Calculated properties

| compound | symmetry | functional | remark | intrinsic carrier density at 600 K [cm^-3] | intrinsic carrier density at 900 K [cm^-3] |
|---|---|---|---|---|---|
| AgCu2VSe4 | #111 | r²SCAN + spin-orbit coupling | The undoped crystal's own electrons and holes change the coefficient by 10 μV/K or more up to 10¹⁹ per cm³ at 900 K, and the second set's often at heavier doping and lower temperature too. Those values hang on the gap, and on giving electrons and holes the same relaxation time. r2SCAN usually makes a gap too narrow. HSE06 gives these bands a gap of 1.59 eV | 8.4e+16 | 2.8e+18 |